crystal & symmetry & functional & remark & result \\
\hline
LaLi$_{3}$ & Fm$\bar{3}$m & WC & - & cell volume V (16 atoms) 410.9 Å³ \\
Mg$_{7}$SiN$_{6}$ & Ibam & r2SCAN meta-GGA & - & unit cell volume (56 atoms) 633.4 Å³ \\
Zr5VN6 & P-3m1 & r2SCAN meta-GGA & not the ground state; doubtful & conventional cell volume 138.0 Å³; number of formula units Z 1 \\
Na$_{5}$PF$_{2}$ & P4/mmm & r²SCAN+D3(BJ) & - & unit-cell volume (8 atoms) 158.3 Å³ \\
Ag$_{2}$Mg$_{3}$La$_{2}$ & C2/m & r2SCAN meta-GGA & - & cell volume (14 atoms) 360.2 Å³; volume per atom 25.73 Å³ \\
Ta$_{2}$HfC$_{3}$ & Cmcm & PET-OMat-S (machine-learned potential) & - & cell volume V 278.4 Å³; number of atoms in the cell 24; volume per atom 11.60 Å³ \\
Cd$_{3}$MgTe$_{4}$ & Amm2 & PET-OMat-S (machine-learned potential) & - & volume of the unit cell 574.0 Å³; number of atoms in the cell 16 \\
Sn$_{3}$CdZn$_{2}$O$_{6}$ & Cm & SevenNet-l3i5+D3(BJ) (machine-learned potential) & - & conventional cell volume (Z = 2) 413.0 Å³; volume per atom 17.21 Å³ \\
Pt$_{2}$Te & P6$_{3}$/mmc & r2SCAN meta-GGA & - & volume of the unit cell (Z = 2) 117.4 Å³ \\
orthorhombic perovskite RhSrO$_{3}$ & - & r2SCAN meta-GGA & - & unit cell volume 242.6 Å³; number of formula units Z 4 \\
MnCs$_{2}$S$_{2}$ & Ibam & HSE06 hybrid DFT & - & volume of the conventional unit cell 669.8 Å³; number of formula units Z 4 \\
Co$_{4}$AsP$_{3}$Te$_{4}$ & Cm & DFT (PBEsol) & - & unit cell volume (24 atoms) 405.1 Å³; volume per atom 16.88 Å³ \\
Hf5ZnB8 & P-6m2 & r2SCAN meta-GGA & - & unit cell volume (14 atoms) 157.8 Å³; volume per atom 11.27 Å³ \\
NaCr4Rh(CO)20(C2HNF2)3(CN)F2 & #1 & r²SCAN+rVV10 & - & cell volume V 885.4 Å³; number of atoms in the cell 68 \\
(SBrF2)(BF4) & Cm & r²SCAN+D3 & - & volume of the conventional unit cell 290.7 Å³; number of atoms in the cell 18; volume per atom 16.15 Å³ \\
Bi$_{2}$GaIn & I$\bar{4}$2d & DFT (PBEsol) & - & cell volume 551.7 Å³; number of formula units Z 4 \\